According to anisotropic Eliashberg theory in r2SCAN, SmAgBi2 (P4/nmm, no. 129) has a superconducting temperature by anisotropic Eliashberg theory in r2SCAN of 0.2 K.